First-principles data

With hybrid DFT (HSE06), we obtain for a Lu-on-Hf substitution adjacent to an In-on-Hf substitution in monoclinic hafnium oxide (remark: shallow levels aren't counted) a lowest stable charge state of -2 e.
With hybrid DFT (HSE06), we obtain for Ga on Al's site next to interstitial Cu in alpha-Al2O3 (R-3c) (remark: the host may rearrange around Ga_Al–Cu_i(-1); shallow levels aren't counted) a lowest stable charge state of -1 e.
Calculations on the H interstitial adjacent to a Sn-on-Zn substitution in B4 zinc oxide with hybrid DFT (HSE06) (remark: shallow levels aren't counted) yield a lowest stable charge state of 1 e.
Calculations on a vacant Mo site adjacent to a Ta-on-Mo substitution in 2H-molybdenum disulfide with hybrid DFT (HSE06) (remark: Ta_Mo–v_Mo(-3) may not be converged; shallow levels aren't counted) yield a lowest stable charge state of -3 e.
Calculations on a Ti-on-Zr substitution adjacent to a Ge-on-Zr substitution in monoclinic zirconia (P2$_{1}$/c) with hybrid DFT (HSE06) (remark: shallow levels aren't counted) yield a lowest stable charge state of -3 e.
With hybrid DFT (HSE06), we obtain for a vacant Ga site adjacent to a Si-on-As substitution in zinc-blende gallium arsenide (remark: Si_As–v_Ga can rearrange into a lower defect; shallow levels aren't counted) a lowest stable charge state of -3 e.
Calculations on a Ti-on-Hf substitution adjacent to a Mg-on-Hf substitution in ordered Hf$_{0.5}$Zr$_{0.5}$O$_{2}$ (Pc) (compositionally ordered alloy) with hybrid DFT (HSE06) (remark: shallow levels aren't counted) yield a lowest stable charge state of -4 e.
With hybrid DFT (HSE06), we obtain for Mg on Ti's site next to Mg on Ti's site in rutile TiO2 (P42/mnm) (remark: sensitive to the host's soft mode; Mg_Ti–Mg_Ti(-4) may not be converged; shallow levels aren't counted) a lowest stable charge state of -4 e.
Calculations on C on N's site in wurtzite AlN (P63mc) with hybrid DFT (HSE06) (remark: shallow levels aren't counted) yield a lowest stable charge state of -1 e.
With hybrid DFT (HSE06), we obtain for P on Si's site next to interstitial H in beta-Si3N4 (P63/m) (remark: some electrons of P_Si–H_i(-4) may be the host's own; P_Si–H_i(-4) may not be converged; shallow levels aren't counted) a lowest stable charge state of -4 e.